First-principles data

formula, space group, case, functional, remark, result
Ba3Sr3Ag4, Amm2, -, r2SCAN, -, energy above the hull (EAH) 11 meV per atom; energy of cohesion 2.52 eV atom⁻¹; density of states at the Fermi level 0.69 per eV per atom; unrenormalized Sommerfeld coefficient γ_0 16.3 mJ/(mol K²); theoretical density 4.89 g/cm3
Sr3Ni4Ge4, Immm, -, r2SCAN, -, energy above the hull (EAH) 58 meV per atom; energy of cohesion 4.07 eV atom⁻¹; density of states at the Fermi level 0.55 per eV per atom; unrenormalized Sommerfeld coefficient γ_0 14.4 mJ/(mol K²); theoretical density 6.02 g/cm3
a-Al0.79La0.14B0.07OxNy (N/(N+O) = 0.1), -, -, r2SCAN+rVV10, a learned potential made the glass, vibrational contribution to the entropy at 300 K 1.78 k_B per atom; vibrational zero-point energy 88.7 meV per atom
InGa7Sn2, Cmmm, -, r2SCAN, -, energy above the hull (EAH) 162 meV per atom; energy of cohesion 2.72 eV atom⁻¹; density of states at the Fermi level 0.35 per eV per atom; unrenormalized Sommerfeld coefficient γ_0 8.3 mJ/(mol K²); theoretical density 6.21 g/cm3; formation energy E_f calculated with spin–orbit coupling (SOC) 0.164 eV atom⁻¹
ZrGa2-type TiAl2, -, -3% biaxial strain in the (100) plane, PBEsol+DMFT, -, electronic specific heat coefficient 3.681 mJ/(mol K²)
Sc2FeAl4Ga2, I4/mmm, -, PBEsol+DMFT, -, electronic specific heat coefficient 13.284 mJ/(mol K²)
CrMn2Fe6, C2/m, -, r2SCAN, -, energy above the hull (EAH) 76 meV per atom; energy of cohesion 4.14 eV atom⁻¹; density of states at the Fermi level 0.52 per eV per atom; unrenormalized Sommerfeld coefficient γ_0 11.16 mJ/(mol K²); theoretical density 7.45 g/cm3
TaFe2Ni2Zn, Imm2, 1 + 1 superlattice, PBEsol+DMFT, -, electronic specific heat coefficient 29.004 mJ/(mol K²)
Y3Mg3IrCuAg, P-6, -, r2SCAN, -, energy above the hull (EAH) 0.0 meV per atom; energy of cohesion 3.92 eV atom⁻¹; density of states at the Fermi level 0.90 per eV per atom; unrenormalized Sommerfeld coefficient γ_0 18.99 mJ/(mol K²); theoretical density 5.93 g/cm3; formation energy E_f calculated with spin–orbit coupling (SOC) -0.426 eV atom⁻¹
Ag2In8Ga3, Cmmm, -, r2SCAN, -, energy above the hull (EAH) 59 meV per atom; energy of cohesion 2.54 eV atom⁻¹; density of states at the Fermi level 0.43 per eV per atom; unrenormalized Sommerfeld coefficient γ_0 13.1 mJ/(mol K²); theoretical density 7.14 g/cm3
Sr3CaPd, C2/m, -, r2SCAN, -, energy above the hull (EAH) 29 meV per atom; energy of cohesion 2.60 eV atom⁻¹; density of states at the Fermi level 0.62 per eV per atom; unrenormalized Sommerfeld coefficient γ_0 7.35 mJ/(mol K²); theoretical density 3.14 g/cm3
TlCu2SeS2, Cc, -, r2SCAN, -, energy above the hull (EAH) 19 meV per atom; energy of cohesion 3.35 eV atom⁻¹; density of states at the Fermi level 0.47 per eV per atom; unrenormalized Sommerfeld coefficient γ_0 6.66 mJ/(mol K²); theoretical density 6.13 g/cm3; formation energy E_f calculated with spin–orbit coupling (SOC) -0.297 eV atom⁻¹
hollandite KIr4O8, C2/m, -, r2SCAN, -, energy above the hull (EAH) 40 meV per atom; energy of cohesion 4.99 eV atom⁻¹; density of states at the Fermi level 0.28 per eV per atom; unrenormalized Sommerfeld coefficient γ_0 8.7 mJ/(mol K²); theoretical density 9.56 g/cm3; formation energy E_f calculated with spin–orbit coupling (SOC) -1.009 eV atom⁻¹
Rh4Ag5, I4/mmm, -, PBEsol+DMFT, -, electronic specific heat coefficient 42.966 mJ/(mol K²)
ZrIrSi, Pnma, -, PET-OMAD-S (machine-learned potential), -, wavenumber of the lowest-lying optical phonon at the Brillouin zone centre (negative if imaginary) 93.51 1/cm; linear CTE α_avg (300 K) 8.041 ppm/K; Grüneisen parameter at 300 K 1.948; heat capacity at 300 K under constant pressure 68.70 J/(mol K); S(298.15 K) 88.83 J/(mol K)
Sb2Se2S, R-3m, -, r2SCAN+rVV10, -, phonon entropy S_ph(50 K) 36.5 J/(mol K); phonon entropy S_ph(100 K) 90.0 J/(mol K); phonon entropy S_ph(200 K) 165.0 J/(mol K); phonon entropy S_ph(298 K) 212.5 J/(mol K); phonon entropy S_ph(600 K) 298.0 J/(mol K); phonon entropy S_ph(1000 K) 361.5 J/(mol K)
MgZrTi2, P4mm, -, r2SCAN, -, energy above the hull (EAH) 57 meV per atom; energy of cohesion 4.15 eV atom⁻¹; density of states at the Fermi level 0.74 per eV per atom; unrenormalized Sommerfeld coefficient γ_0 7.00 mJ/(mol K²); theoretical density 4.39 g/cm3
amorphous Sn69W16Zn15 oxide, -, -, r2SCAN+rVV10, a learned potential made the glass, vibrational contribution to the entropy at 300 K 2.45 k_B per atom; vibrational zero-point energy 69.2 meV per atom
Zr3PbO, Cmcm, -, r2SCAN, -, energy above the hull (EAH) 120 meV per atom; energy of cohesion 5.80 eV atom⁻¹; density of states at the Fermi level 0.71 per eV per atom; unrenormalized Sommerfeld coefficient γ_0 8.35 mJ/(mol K²); theoretical density 8.84 g/cm3; formation energy E_f calculated with spin–orbit coupling (SOC) -1.264 eV atom⁻¹
CeAg3Br2Cl6, C2/m, -, r2SCAN+rVV10, -, energy above the hull (EAH) 33 meV per atom; energy of cohesion 3.29 eV atom⁻¹; density of states at the Fermi level 0.58 per eV per atom; unrenormalized Sommerfeld coefficient γ_0 16.4 mJ/(mol K²); theoretical density 4.49 g/cm3
YCrTeO6, P312, -, "a learned potential, harmonic, at constant volume, without any electrons' part, on a structure that the potential relaxed and DFT didn't", -, harmonic heat capacity at 298 K by a learned potential 159.3 J/(mol K)
FeSi2, Fm-3m, +1.5% biaxial strain in the (111) plane, PBEsol+DMFT, -, electronic specific heat coefficient 9.378 mJ/(mol K²)
LaAu4Al8Si, P4mm, -, r2SCAN, -, energy above the hull (EAH) 12 meV per atom; energy of cohesion 4.23 eV atom⁻¹; density of states at the Fermi level 0.27 per eV per atom; unrenormalized Sommerfeld coefficient γ_0 8.8 mJ/(mol K²); theoretical density 7.41 g/cm3; formation energy E_f calculated with spin–orbit coupling (SOC) -0.618 eV atom⁻¹
Sr4Ca3Mg, P4/mmm, -, r2SCAN, -, energy above the hull (EAH) 38 meV per atom; energy of cohesion 1.89 eV atom⁻¹; density of states at the Fermi level 1.19 per eV per atom; unrenormalized Sommerfeld coefficient γ_0 22.48 mJ/(mol K²); theoretical density 2.20 g/cm3